First-principles data

triclinic LiWO2(20-1) slab (space group P-1, No. 2) by r²SCAN -> specific surface energy 1.53 J/m²
monoclinic Rb2Ag(SCN)3(010) slab (space group P2_1/c, No. 14), terminated by Rb over N by r²SCAN -> specific surface energy 0.22 J/m²
Ge3C2 (space group Imm2), (110) surface, 4.9 Å film by LDA (remark: doubtful: it includes the strain energy of another functional's geometry) -> specific surface energy 1.90 J/m²
cubic Au2TiAl(110) slab (space group Fm-3m, No. 225) by r²SCAN -> specific surface energy 1.37 J/m²
rhombohedral Pt2Sb3(0001) slab (space group R-3, No. 148) by r²SCAN (remark: perhaps lowered by a distortion) -> specific surface energy 0.64 J/m²
monoclinic Au2SbAsTe2(110) slab (space group Cc, No. 9) by r2SCAN+rVV10 -> specific surface energy 0.40 J/m²
hexagonal ZrRuAl(10-10) slab (space group P-62m, No. 189), 21.0 Å thick film by r2SCAN+SOC (remark: doubtful: it includes the strain energy of another functional's geometry) -> specific surface energy 1.88 J/m²
Fe2Co (space group I4/mmm), (213) surface by r²SCAN -> specific surface energy 2.90 J/m²